Computed values

Q: What does PBEsol+DMFT give for CoPt2Al4 (space group R-3m)?
A: The linear specific heat coefficient γ is 2.835 mJ/(mol K²).

Q: What does PBEsol+DMFT give for tetragonal IrNi<sub>2</sub> (space group I4/mmm)?
A: The linear specific heat coefficient γ is 15.786 mJ/(mol K²).